DFT (r2SCAN) gives CuPt5Fe4 (space group P4/mmm) a ΔEf of -0.32 eV atom⁻¹.